[r²SCAN+rVV10] WTi4 (space group No. 87): cell volume V = 167.6 Å³, number of atoms in the cell = 10
[HSE06] Al4Ga3Sr (space group No. 123): conventional cell volume (Z = 1) = 163.7 Å³
[r2SCAN] SbP (space group No. 225): unit cell volume (8 atoms) = 176.2 Å³, volume per atom = 22.03 Å³
[r2SCAN] SnCa2O2S2 (space group No. 12): unit-cell volume (Z = 2) = 253.5 Å³
[MS2] AlPt2 (space group No. 225): unit cell volume (12 atoms) = 190.8 Å³
[MACE-MPA-0 (machine-learned potential)] Sr4SO3 (space group No. 215): conventional cell volume (8 atoms) = 203.3 Å³
[PBEsol] Hf2PbSrO6 (space group No. 123): volume of the conventional unit cell (Z = 1) = 139.8 Å³
[MACE-MPA-0 (machine-learned potential)] InCu2BaS4 (space group No. 121): volume of the unit cell = 371.8 Å³, number of atoms in the cell = 16, volume per atom = 23.24 Å³
[r2SCAN] Ti2InOTe2 (space group No. 123): unit cell volume (Z = 1) = 139.5 Å³
[PBE+U] MnGdGe2O7 (space group No. 67): conventional cell volume = 524.5 Å³, number of atoms in the cell = 44
[rev-vdW-DF2] Zr2BrCl3I4 (space group No. 1): unit cell volume (10 atoms) = 349.0 Å³
[r²SCAN+rVV10] AlScCl6 (space group No. 5): conventional cell volume = 382.9 Å³, number of formula units Z = 2
[r2SCAN] Cs2KSc3Te6 (space group C2/m): volume of the unit cell (Z = 2) = 846.7 Å³
[r2SCAN] RhZr (space group No. 63): volume of the unit cell = 144.1 Å³, number of atoms in the cell = 8, volume per atom = 18.01 Å³
[r2SCAN] BN (space group P63/mmc): unit cell volume (4 atoms) = 37.32 Å³
[SevenNet-l3i5 (machine-learned potential)] RuSe2 (space group Pa-3): cell volume (Z = 4) = 216.7 Å³